* La2PTe (space group R3m): r²SCAN+rVV10 density of states at the Fermi level 0.69 per eV per atom
* PuPb₂ (space group #141): r2SCAN meta-GGA density of states at the Fermi level 1.01 per eV per atom